Calculated properties

cementite-type Pd3P was studied in DFT-r2SCAN (remark: metallic, and in good metals electrons carry most of the heat), where its electronic thermal conductivity by Wiedemann Franz at 300 K (PBEsol) equals 21 W/(m K), its bulk over shear modulus equals 4.47, its longitudinal sound speed equals 4.59 km/s, its transverse sound speed equals 1.91 km/s, its mean sound speed equals 2.16 km/s, its Debye temperature equals 263 K and its minimum lattice thermal conductivity equals 0.78 W/(m K).

Sc4TiN5 (I4/mmm) was studied in DFT-r2SCAN (remark: metallic, and in good metals electrons carry most of the heat), where its electronic thermal conductivity by Wiedemann Franz at 300 K equals 24 W/(m K), its bulk over shear modulus equals 1.27, its longitudinal sound speed equals 10.1 km/s, its transverse sound speed equals 6.27 km/s, its mean sound speed equals 6.91 km/s, its Debye temperature equals 927 K and its minimum lattice thermal conductivity equals 2.6 W/(m K).

cubic NiRuZnGa (F-43m) was studied in DFT-r2SCAN (remark: metallic, and in good metals electrons carry most of the heat), where its electronic thermal conductivity by Wiedemann Franz at 300 K equals 140 W/(m K), its bulk over shear modulus equals 2.34, its longitudinal sound speed equals 5.65 km/s, its transverse sound speed equals 2.95 km/s, its mean sound speed equals 3.30 km/s, its Debye temperature equals 422 K and its minimum lattice thermal conductivity equals 1.2 W/(m K).

cubic ScCuZnAl (F-43m) was studied in DFT-r2SCAN (remark: metallic, and in good metals electrons carry most of the heat), where its electronic thermal conductivity by Wiedemann Franz at 300 K equals 74 W/(m K), its bulk over shear modulus equals 1.92, its longitudinal sound speed equals 5.77 km/s, its transverse sound speed equals 3.20 km/s, its mean sound speed equals 3.56 km/s, its Debye temperature equals 428 K and its minimum lattice thermal conductivity equals 1.1 W/(m K).

Ni2Rh2AsP (P4mm) was studied in DFT-r2SCAN (remark: metallic, and in good metals electrons carry most of the heat), where its electronic thermal conductivity by Wiedemann Franz at 300 K (PBEsol) equals 49 W/(m K), its bulk over shear modulus equals 2.73, its longitudinal sound speed equals 5.86 km/s, its transverse sound speed equals 2.90 km/s, its mean sound speed equals 3.26 km/s, its Debye temperature equals 418 K and its minimum lattice thermal conductivity equals 1.2 W/(m K).

Within DFT-r2SCAN, cubic Sc4As3Se (Pm-3m) (remark: metallic, and in good metals electrons carry most of the heat) is found to have an electronic thermal conductivity by Wiedemann Franz at 300 K of 40 W/(m K), a bulk over shear modulus of 1.45, a longitudinal sound speed of 6.01 km/s, a transverse sound speed of 3.60 km/s, a mean sound speed of 3.99 km/s, a Debye temperature of 434 K and a minimum lattice thermal conductivity of 0.98 W/(m K).

Within DFT-r2SCAN, tetragonal ZrNi2Si2 (I4/mmm) (remark: metallic, and in good metals electrons carry most of the heat) is found to have an electronic thermal conductivity by Wiedemann Franz at 300 K of 59 W/(m K), a bulk over shear modulus of 2.05, a longitudinal sound speed of 6.84 km/s, a transverse sound speed of 3.72 km/s, a mean sound speed of 4.15 km/s, a Debye temperature of 518 K and a minimum lattice thermal conductivity of 1.4 W/(m K).

Within DFT-r2SCAN, cubic TaGe (P213) (remark: metallic, and in good metals electrons carry most of the heat) is found to have an electronic thermal conductivity by Wiedemann Franz at 300 K of 36 W/(m K), a bulk over shear modulus of 1.90, a longitudinal sound speed of 5.03 km/s, a transverse sound speed of 2.80 km/s, a mean sound speed of 3.11 km/s, a Debye temperature of 363 K and a minimum lattice thermal conductivity of 0.91 W/(m K).